Computed values

compound	symmetry	functional	result
SrBaLi$_{2}$Sb$_{2}$	P$\bar{4}$m2	SevenNet-l3i5 (machine-learned potential)	lowest optical phonon at the zone centre (negative if imaginary) 29.96 cm⁻¹
Hf3Ni4Sb4	I-42m	r2SCAN meta-GGA	highest polar longitudinal frequency 250 cm-1